DFT results

[GGA-PBE] antifluorite Li₂Te: volume of the unit cell (12 atoms) = 277.4 Å³